Calculations on trigonal LaAgAu₂Al₂ intermetallic (P-3m1) with DFT-r2SCAN yield a N(E_F) of 0.46 per eV per atom. Calculations on hexagonal calcium lanthanum gold antimonide CaLaAu₂Sb₂ (P6₃/mmc) with r2SCAN+rVV10 yield a N(E_F) of 0.34 per eV per atom. Calculations on orthorhombic copper platinum selenide Cu₂PtSe₄ (Imma) with DFT-r2SCAN yield a N(E_F) of 0.49 per eV per atom. With DFT-r2SCAN, we obtain for tetragonal RhPdZn₂ intermetallic (P4/mmm) a N(E_F) of 0.22 per eV per atom.